Calculated properties

Task: estimate the r2SCAN result for Y2Pt4Ga3Si in P-4m2.
Answer: energy above hull (E_hull) 33 meV/atom, crystal binding energy relative to isolated atoms 5.48 eV atom⁻¹, density of states at the Fermi level 0.29 per eV per atom, γ_band 6.9 mJ/(mol K²), ρ_calc 11.04 g/cm3 and SOC-corrected formation energy -1.048 eV atom⁻¹

Q: What does r2SCAN give for In4NiBa in #51?
A: The energy above hull (E_hull) is 66 meV/atom, the crystal binding energy relative to isolated atoms is 3.10 eV atom⁻¹, the density of states at the Fermi level is 0.34 per eV per atom, the γ_band is 4.80 mJ/(mol K²) and the ρ_calc is 7.10 g/cm3.

Q: What does r²SCAN+rVV10 give for amorphous LaSiAlOx (La:Si:Al = 53:26:21) (remark: a learned potential made the glass)?
A: The S_vib(300 K) is 2.45 k_B per atom and the zero-point vibrational energy is 73.7 meV/atom.

Q: What does r2SCAN give for Cu4HoBa2O8 in #65?
A: The energy above hull (E_hull) is 0.0 meV/atom, the density of states at the Fermi level is 0.15 per eV per atom, the γ_band is 5.2 mJ/(mol K²), the ρ_calc is 6.81 g/cm3 and the μ_net without 4f moments is 0.00 μB per formula unit.
In the lab, it shows a density of 6.7 g/cm³.

Q: What does PBEsol+DMFT give for α-IrV (uniaxially strained by -1.5% along [100])?
A: The electronic specific-heat coefficient γ is 4.796 mJ/(mol K²).

Task: estimate the r²SCAN, quasi-harmonic to first order, at constant pressure, with the electrons' part, if any result for PdHgCs2F6 in #225.
Answer: r2SCAN isobaric heat capacity at 300 K 237 J/(mol K)

Task: estimate the r2SCAN result for Ni7Nb2 in #12.
Answer: energy above hull (E_hull) 8 meV/atom, crystal binding energy relative to isolated atoms 5.29 eV atom⁻¹, density of states at the Fermi level 0.66 per eV per atom, γ_band 14.04 mJ/(mol K²) and ρ_calc 9.27 g/cm3

Q: What does r2SCAN give for ordered Ba0.5Ca0.5Mg in #123?
A: The energy above hull (E_hull) is 41 meV/atom, the crystal binding energy relative to isolated atoms is 1.94 eV atom⁻¹, the density of states at the Fermi level is 0.77 per eV per atom, the γ_band is 3.62 mJ/(mol K²) and the ρ_calc is 2.58 g/cm3.

Task: estimate the PBEsol+DMFT result for Co4PtNi in P6/mmm (at 6 GPa).
Answer: electronic specific-heat coefficient γ 175.38 mJ/(mol K²)

Task: estimate the r²SCAN, harmonic result for CsFr2H3 in #164 (element: H).
Answer: r2SCAN ratio of the top to the bottom of the first phonon gap (1 if gapless) 3.93, phonon zero-point energy computed with the r2SCAN functional 46.7 meV/atom, r²SCAN-calculated S_vib at 298 K 228.6 J/(mol K), mean vibrational frequency of the hydrogen atoms calculated with r2SCAN 457 cm-1 and average force constant of the H atoms from the r2SCAN meta-GGA 13 N/m

Task: estimate the r²SCAN+rVV10 result for As2Te5 in C2/m.
Answer: Cv(50 K) 94.5 J/(mol K), Cv(100 K) 142.1 J/(mol K), Cv(200 K) 165.2 J/(mol K), Cv(298 K) 170.1 J/(mol K), Cv(600 K) 173.6 J/(mol K) and Cv(1000 K) 174.3 J/(mol K)

Q: What does r2SCAN give for Sn2Rh2Ba in #129?
A: The energy above hull (E_hull) is 22 meV/atom, the crystal binding energy relative to isolated atoms is 4.53 eV atom⁻¹, the density of states at the Fermi level is 0.67 per eV per atom, the γ_band is 7.90 mJ/(mol K²), the ρ_calc is 8.27 g/cm3 and the SOC-corrected formation energy is -0.639 eV atom⁻¹.

Q: What does PBEsol+DMFT give for Al2ZnCoSc4 in #166?
A: The electronic specific-heat coefficient γ is 14.752 mJ/(mol K²).

Q: What does PBEsol+DMFT give for PtRuTaMg in #216?
A: The electronic specific-heat coefficient γ is 8.668 mJ/(mol K²).

Task: estimate the PBEsol+DMFT result for WNbC2 in #26 (2:2 superlattice).
Answer: electronic specific-heat coefficient γ 5.336 mJ/(mol K²)

Task: estimate the r²SCAN+rVV10 result for amorphous In–As–Se (18 at.% In, 20 at.% As and 62 at.% Se) (remark: a learned potential made the glass).
Answer: S_vib(300 K) 5.06 k_B per atom and zero-point vibrational energy 24.6 meV/atom